Calculated properties

compound	symmetry	method	result
PbTiAs2O8	C2/m, No. 12	PBEsol	volume of the unit cell (24 atoms) 336.5 Å³; volume per atom 14.02 Å³
SrPbHf2O6	Imm2, No. 44	PBEsol	volume of the conventional unit cell 272.8 Å³; number of atoms in the cell 20